r²SCAN+rVV10 gives C₈H₁₀ClNO₃ (P-1) a density of states effective mass for electrons of 7.3 m₀, a NC (300 K) of 4.9e+20 cm^-3, a gap to the next-higher conduction band of 0.12 eV, a hole effective mass mh* of 31 m₀, an effective hole mass for density of states calculations of 20 m₀ and a NV (300 K) of 2.2e+21 cm^-3.
r²SCAN with HSE06 band edges predicts that interstitial Zr in BaZrO3 (R-3c) has a PL band width W(300 K) for hole capture by the +3 state of 0.55 eV.